Computed values

| Compound | Space group | Case | Method | Remark | Result | observed |
|---|---|---|---|---|---|---|
| WRu5 | - | (10-10) film, about 8 Å thick ({11-20} on the underlying hexagonal axes), with Ir for the outermost Ru | PBEsol+DMFT | - | Sommerfeld constant 18.024 mJ/(mol K²) | - |
| monoclinic chromium titanium sulfide (CrTi$_2$S$_6$) | C2/m | - | r²SCAN+rVV10 | - | energy above the convex hull 63 meV per atom; cohesive energy of the solid 4.81 eV per atom; DOS(E$_F$) 0.27 per eV per atom; Sommerfeld constant without mass enhancement 5.67 mJ/(mol K²); mass density 3.27 g cm⁻³ | - |
| rhombohedral barium lanthanum bismuth sulfide (Ba$_3$LaBiS$_6$) | R$\bar{3}$c | - | r²SCAN+rVV10 | - | constant-volume heat capacity at 50 K 106 J/(mol K); constant-volume heat capacity at 100 K 192 J/(mol K); constant-volume heat capacity at 200 K 248 J/(mol K); constant-volume heat capacity at 298 K 262 J/(mol K); constant-volume heat capacity at 600 K 271 J/(mol K); constant-volume heat capacity at 1000 K 273 J/(mol K) | - |
| tetragonal intermetallic MgRh$_5$Zn$_4$ | P4/mmm | - | r2SCAN meta-GGA | - | energy above the convex hull 5 meV per atom; cohesive energy of the solid 3.92 eV per atom; DOS(E$_F$) 0.49 per eV per atom; Sommerfeld constant without mass enhancement 11.6 mJ/(mol K²); mass density 9.79 g cm⁻³ | - |
| tetragonal intermetallic ZnGa$_4$ | P4/mmm | - | r2SCAN meta-GGA | - | energy above the convex hull 98 meV per atom; cohesive energy of the solid 2.47 eV per atom; DOS(E$_F$) 0.39 per eV per atom; Sommerfeld constant without mass enhancement 4.55 mJ/(mol K²); mass density 6.18 g cm⁻³ | - |
| Cu4GeO4 | P42/n | - | PET-MAD, harmonic, at constant volume, on a structure that the potential relaxed and DFT didn't | - | constant-volume heat capacity C$_V$ at 298 K (MLIP, harmonic approximation) 180.0 J/(mol K) | - |
| rutile GeO$_2$ | P4$_2$/mnm | - | PET-OMAD-S (machine-learned potential) | - | average linear thermal expansion coefficient at 300 K 5.539 ppm/°C; Grüneisen parameter at 300 K 1.195; constant-pressure heat capacity at 300 K 52.53 J/(mol K); 298.15 K entropy 42.69 J/(mol K) | linear thermal expansion coefficient = 4.51 10⁻⁶/K (tetragonal, 300 K, directional average), Grüneisen parameter = 1.166 (rutile, 293 K, thermal, from Hill average bulk modulus, ultrasonic pulse), heat capacity = 50.166 J/(mol K) (crII, 298.15 K), standard entropy = 39.748 J/(mol K) (tetragonal, 298 K) |
| monoclinic intermetallic Ti$_4$VPd | C2/m | - | r2SCAN meta-GGA | - | energy above the convex hull 0.0 meV per atom; cohesive energy of the solid 4.82 eV per atom; DOS(E$_F$) 0.64 per eV per atom; Sommerfeld constant without mass enhancement 9.00 mJ/(mol K²); mass density 5.98 g cm⁻³ | - |
| a-B$_{45}$C$_{37}$H$_{18}$ (2.397 g/cc) | - | - | r²SCAN+rVV10 | a learned potential made the glass; the glass is under strong stress | vibrational entropy (300 K) 0.689 k_B per atom; vibrational zero-point energy 168 meV per atom | - |
| hexagonal intermetallic DyPdPb | P$\bar{6}$2m | - | r2SCAN meta-GGA | 4f levels left out | energy above the convex hull 0.0 meV per atom; DOS(E$_F$) 0.29 per eV per atom; Sommerfeld constant without mass enhancement 2.04 mJ/(mol K²); mass density 11.74 g cm⁻³; formation energy with SOC -0.821 eV per atom | - |
| Nb$_2$BS MAX phase | - | - | r²SCAN, harmonic | - | ratio of upper to lower edge energy of the lowest-energy phonon gap with the r2SCAN meta-GGA (taken as 1 if gapless) 1.05; ZPVE (r²SCAN) 59.6 meV per atom; DFT (r2SCAN) vibrational entropy at T = 298 K 85.2 J/(mol K) | - |
| triclinic hafnium titanium oxide (HfTiO$_4$) | P$\bar{1}$ | - | r2SCAN meta-GGA | - | vibrational entropy at 50 K 6.0 J/(mol K); vibrational entropy at 100 K 23.4 J/(mol K); vibrational entropy at 200 K 66.6 J/(mol K); vibrational entropy at 298 K 105.6 J/(mol K); vibrational entropy at 600 K 193.8 J/(mol K); vibrational entropy at 1000 K 266.4 J/(mol K) | - |
| tetragonal barium ruthenium antimonide (BaRu$_2$Sb$_2$) | I4/mmm | - | PBEsol+DMFT | - | Sommerfeld constant 3.940 mJ/(mol K²) | - |
| Na2TiCl4 | Pbam | - | r²SCAN+U | - | vibrational entropy at 50 K 25.2 J/(mol K); vibrational entropy at 100 K 84.0 J/(mol K); vibrational entropy at 200 K 179.2 J/(mol K); vibrational entropy at 298 K 243.6 J/(mol K); vibrational entropy at 600 K 362.6 J/(mol K); vibrational entropy at 1000 K 450.8 J/(mol K) | - |
| monoclinic manganese selenide (Mn$_2$Se$_3$) | C2/m | - | r2SCAN meta-GGA | - | energy above the convex hull 6 meV per atom; cohesive energy of the solid 3.58 eV per atom; DOS(E$_F$) 0.26 per eV per atom; Sommerfeld constant without mass enhancement 3.05 mJ/(mol K²); mass density 5.33 g cm⁻³ | - |
| orthorhombic MnGa$_2$TeO$_8$ | Cmmm | - | r²SCAN+U | - | constant-volume heat capacity at 50 K 18 J/(mol K); constant-volume heat capacity at 100 K 70 J/(mol K); constant-volume heat capacity at 200 K 158 J/(mol K); constant-volume heat capacity at 298 K 212 J/(mol K); constant-volume heat capacity at 600 K 271 J/(mol K); constant-volume heat capacity at 1000 K 289 J/(mol K) | - |
| rhombohedral hafnium ruthenium antimonide (Hf$_2$Ru$_3$Sb$_2$) | R3m | - | r2SCAN meta-GGA | - | vibrational entropy at 50 K 17.5 J/(mol K); vibrational entropy at 100 K 72.8 J/(mol K); vibrational entropy at 200 K 168.0 J/(mol K); vibrational entropy at 298 K 232.4 J/(mol K); vibrational entropy at 600 K 350.7 J/(mol K); vibrational entropy at 1000 K 438.9 J/(mol K) | - |
| trigonal calcium tin nitride (Ca$_9$Sn$_3$N$_2$) | P$\bar{3}$m1 | - | r2SCAN meta-GGA | - | energy above the convex hull 0.0 meV per atom; cohesive energy of the solid 3.64 eV per atom; DOS(E$_F$) 0.47 per eV per atom; Sommerfeld constant without mass enhancement 15.7 mJ/(mol K²); mass density 3.44 g cm⁻³; formation energy with SOC -0.922 eV per atom | - |
| BiZnF6 | R-3 | - | r2SCAN meta-GGA | - | energy above the convex hull 53 meV per atom; cohesive energy of the solid 3.44 eV per atom; DOS(E$_F$) 0.27 per eV per atom; Sommerfeld constant without mass enhancement 5.12 mJ/(mol K²); mass density 5.23 g cm⁻³; formation energy with SOC -2.243 eV per atom | - |
| tetragonal Ba$_2$Ca$_2$Sb$_2$O | I4/mmm | - | r²SCAN+rVV10 | - | constant-volume heat capacity at 50 K 70.0 J/(mol K); constant-volume heat capacity at 100 K 124.6 J/(mol K); constant-volume heat capacity at 200 K 157.5 J/(mol K); constant-volume heat capacity at 298 K 166.6 J/(mol K); constant-volume heat capacity at 600 K 172.2 J/(mol K); constant-volume heat capacity at 1000 K 173.6 J/(mol K) | - |
| alpha-quartz SiO$_2$ | - | - | DFT (PBEsol) | - | 298.15 K entropy 44.10 J/(mol K) | standard entropy = 41.84 J/(mol K) (alpha quartz) |
| monoclinic silver titanium telluride (AgTiTe$_3$) | P2$_1$/m | - | r²SCAN+rVV10 | - | energy above the convex hull 86 meV per atom; cohesive energy of the solid 3.56 eV per atom; DOS(E$_F$) 0.35 per eV per atom; Sommerfeld constant without mass enhancement 4.10 mJ/(mol K²); mass density 6.46 g cm⁻³; formation energy with SOC -0.438 eV per atom | - |
| Nb4ZnC3 | P63/mmc | - | r2SCAN meta-GGA | - | energy above the convex hull 42 meV per atom; cohesive energy of the solid 6.83 eV per atom; DOS(E$_F$) 0.16 per eV per atom; Sommerfeld constant without mass enhancement 2.96 mJ/(mol K²); mass density 7.63 g cm⁻³ | - |
| orthorhombic CdAsP | I2$_1$2$_1$2$_1$ | - | PET-OMAD-S (machine-learned potential) | - | softest optical mode frequency at q = 0 (negative if unstable) 54.98 1/cm; average linear thermal expansion coefficient at 300 K 8.790 ppm/°C; Grüneisen parameter at 300 K 0.686; constant-pressure heat capacity at 300 K 69.48 J/(mol K); 298.15 K entropy 106.68 J/(mol K) | - |